DFT results

CuKTeSe3 (P21/m, no. 11) by r2SCAN+rVV10 -> interband absorption onset energy 0.65 eV, solar absorptivity of the opaque material 61 %, visible transmittance T_vis at a film thickness of 10 nm 29 %, width of the hyperbolic frequency range 0.08 eV, mean imaginary dielectric constant ε₂ due to interband transitions at wavelengths of 800 to 2500 nm 3.6